DFT (r2SCAN) run on monoclinic Au4 Ba8 Sr1 (#12) finished: magnetic moment = 0.04 μB/atom
r²SCAN+U run on trigonal As1 Co1 Ni1 O6 (#163) finished: magnetic moment = 0.44 μB/atom
DFT (PBEsol) run on CoZnSn2O6 (R3) finished: magnetic moment = 0.30 μB/atom
r²SCAN+rVV10 run on K2U2PuSe6 (C2/m) finished: magnetic moment = 0.00 μB/atom
DFT (r2SCAN) run on D019 MoCo3, (0001) in-plane biaxial strain of -0.5% finished: magnetic moment = 0.44 μB/atom
DFT (r2SCAN) run on monoclinic Nb2 O8 Zn1 Zr1 (#13) finished: magnetic moment = 0.00 μB/atom
DFT (r2SCAN) run on orthorhombic Cr2 Ru3 V3 (#71) finished: magnetic moment = 0.00 μB/atom
DFT (r2SCAN) run on tetragonal Fe5 Ta4 Ti1 (#123), (001) in-plane biaxial strain of +2.4% (remark: doubtful) finished: magnetic moment = 0.40 μB/atom
hybrid DFT (HSE06) run on rhombohedral F6 Sr1 V1 (#166) finished: magnetic moment = 0.12 μB/atom
HISS run on orthorhombic Cu3 Ni2 (#71), (100) in-plane biaxial strain of +2% (remark: doubtful: the cells may be in different spin or electronic states, so their differences needn't come from the stated change) finished: magnetic moment = 0.38 μB/atom
DFT (r2SCAN) run on rhombohedral I6 Li1 Os1 (#166), P = 1 GPa (remark: doubtful: the cells may be in different spin or electronic states, so their differences needn't come from the stated change) finished: magnetic moment = 0.37 μB/atom
r²SCAN+U run on cubic Br6 Cs2 K1 U1 (#225) finished: magnetic moment = 0.30 μB/atom